Simulation summary

DFT-PBEsol predicts that Cd2HgZn3S6 (space group P3m1) (remark: doubtful) has a mean clamped-ion dielectric constant of 6.913, an average κL at 300 K of 3.122 W m⁻¹ K⁻¹, a lattice thermal conductivity perpendicular to the c axis at 300 K of 3.941 W m⁻¹ K⁻¹, a lattice contribution to the c-axis thermal conductivity at 300 K of 1.484 W m⁻¹ K⁻¹, an average κL at 300 K (isotopically pure) of 3.208 W m⁻¹ K⁻¹ and an isotropically averaged refractive index n(λ → ∞) of 2.629.